Calculated properties

CaZnGaAs₂ in R3̄m, no. 166 (temperature: 300) was studied in Boltzmann equation in PET-MAD, on a structure that the potential relaxed and DFT didn't, where its direction-averaged lattice thermal conductivity at 300 K from the phonon BTE with a machine-learning interatomic potential equals 4.24 W/m·K, its lattice thermal conductivity (LTC) along the highest-LTC direction, MLFF-based BTE, 300 K equals 4.62 W/m·K, its Boltzmann-transport lattice thermal conductivity κl along the poorest-conducting direction at 300 K from a machine-learned force field equals 3.48 W/m·K, its lattice thermal conductivity anisotropy ratio κ_max/κ_min at 300 K (BTE, machine-learned potential) equals 1.33, its MLIP-BTE average κ_lat at 300 K with no isotope scattering equals 4.28 W/m·K and its average phonon linewidth as a percentage of frequency at 300 K from a BTE calculation with a machine learning potential (MLP) equals 1.92 %.
Na3LaPu2S6 in C2/m was studied in r2SCAN, where its E above hull equals 1 meV per atom, its crystal binding energy relative to isolated atoms equals 4.62 eV atom⁻¹, its density equals 5.03 g/cm^3 and its heat of formation with spin-orbit effects included equals -1.989 eV atom⁻¹.
Within r2SCAN+SOC, holes in ordered W₀.₂₅Mo₀.₇₅Te₁.₅Se₀.₅ in P6̄m2, no. 187 (remark: The undoped crystal's own electrons and holes change the coefficient by 10 μV/K or more up to 10¹⁹ per cm³ at 600 K and up to 10²⁰ at 900 K, and the second set's often at heavier doping and lower temperature too. Those values, of which some even have their sign reversed, hang on the gap, and on giving electrons and holes the same relaxation time. r2SCAN usually makes a gap too narrow) is found to have a thermopower at 300 K for a doping level of 1e+18 cm⁻³ of 556 μV/K, a thermopower at 300 K for a doping level of 1e+19 cm⁻³ of 359 μV/K, a thermopower at 300 K for a doping level of 1e+20 cm⁻³ of 172 μV/K and a thermopower at 300 K for a doping level of 1e+21 cm⁻³ of 44 μV/K.
Within r2SCAN, NbSiO₄ in I4₁/amd, no. 141 is found to have a net magnetization of 0.00 Bohr magnetons per atom.
Sr₂IrPtSn₄ in Amm2, no. 38 was studied in r2SCAN, where its Bader volume averaged over Sr sites equals 19.6 Å³, its Bader volume averaged over Ir sites equals 26.6 Å³, its Bader volume averaged over Pt sites equals 26.8 Å³ and its Bader volume averaged over Sn sites equals 26.4 Å³.
La2Pd in R-3m was studied in LDA (remark: doubtful: it includes the strain energy of another functional's geometry), where its heat of formation equals -0.39 eV atom⁻¹.
TiTaNb6 in Amm2 was studied in r2SCAN, where its average volume per atom equals 17.9 Å³ per atom.
the Ca₃Pt₂In₃ (101̄0) surface in P6̄2m, no. 189 (6.4 Å thick film) was studied in v2-sregTM, where its electron work function equals 3.05 eV.
Within PBE0@PBE, β-NaS in P63/mmc (+2% biaxial strain in the (0001) plane) is found to have a theoretical band gap of 3.17 eV.
a-BCN (atomic ratio B:C:N = 20:63:17, 2.877 g/cc) was studied in r2SCAN+rVV10 (remark: a learned potential made the glass), where its constant-volume specific heat (harmonic approximation, 500 K) equals 1.28 kJ/(kg K) and its constant-volume specific heat (harmonic approximation, 600 K) equals 1.45 kJ/(kg K).
Within r2SCAN, Fe₆IrSi in P4/mmm, no. 123 is found to have a magnitude of the spin contribution to the iridium magnetic moment in the presence of SOC of 0.87 Bohr magnetons and a total spin mag. moment incl. SO coupling of 16.57 μB per formula unit.
A Zn-for-Al substitution (site 2 of 2) in ordered AlP₀.₅Sb₀.₅ in Pmc2₁, no. 26 (substituted fraction x = 1/16) was studied in r2SCAN, where its unit cell dimension a equals 4.033 Å, its lattice parameter b equals 7.174 Å, its c equals 6.782 Å, its ⟨d⟩ from the doped site to its 4 NNs equals 2.521 Å and its relative change in mean atomic volume equals -0.387 %.
A Ce-for-Li substitution in beta-lithium boron nitride (crystallographic site 4e at (0.25, 0.52, 0.5), synthesis conditions most favoring the defect) was studied in r2SCAN with HSE06 band edges (remark: further charges may be stable), where its defect formation energy E^f for a mid-gap Fermi level equals 2.21 eV.
Within r2SCAN with hybrid band edges, a film of amorphous Si₀.₆Al₀.₄O₁.₈ on 4H-SiC (remark: a learned potential made the glass; this method failed a lab check: barrier for electrons) is found to have a conduction-edge offset (Si₀.₆Al₀.₄O₁.₈ relative to 4H-SiC) of 2.06 eV.
Ba2ErNpS6 in P21/c was studied in r2SCAN+rVV10, where its average volume per atom equals 26.8 Å³ per atom.
Within HSE06, PbIn2I2Cl2 in C2/m is found to have a theoretical Eg^dir of 1.97 eV, a theoretical electronic band gap Eg with SOC included of 1.67 eV and a theoretical spin-orbit-corrected direct band-gap energy of 1.71 eV.